{"formula": "Np(P2S6)2(101) slab", "sg": "I4_1/a", "case": "top layer 2 S, then S and P", "xc": "r2SCAN meta-GGA", "surface energy σ [J/m^2]": 0.23}
{"formula": "orthorhombic Sr3Sn2O7(100) with a cubic ZnGa2O4(100) overlayer", "xc": "r²SCAN+rVV10", "work of interfacial separation [J/m^2]": 1.59, "shortest interfacial contact distance [angstrom]": 1.83, "interface dipole (ID) [eV]": 0.93}
{"formula": "Ta3Ti on amorphous SiO2", "xc": "r²SCAN with HSE06 band edges", "remark": "a learned potential made the glass; doubtful", "ΦBp [eV]": 5.293}
{"formula": "Sc6Te3Se2S", "sg": "C2/m", "xc": "r2SCAN meta-GGA", "calculated Eg (with SOC) [eV]": 0.00}
{"formula": "tetragonal CsAuCl3(001) with a hexagonal CdSe(11-20) overlayer", "xc": "r²SCAN+rVV10", "work of interfacial separation [J/m^2]": 0.25, "shortest interfacial contact distance [angstrom]": 2.78, "interface dipole (ID) [eV]": 1.06}
{"formula": "Ba2LaCu2VO8", "sg": "P4/mmm", "xc": "HSE06 hybrid DFT", "calculated minimum direct band gap [eV]": 1.15}
{"formula": "La2YMgO5Cl", "sg": "Pcca", "xc": "r²SCAN+rVV10", "modulus of rigidity [GPa]": 41, "tensile modulus [GPa]": 109}
{"formula": "alpha-PbO2-type CaCl2", "xc": "r2SCAN meta-GGA", "total magnetic moment per atom [μB/atom]": 0.00}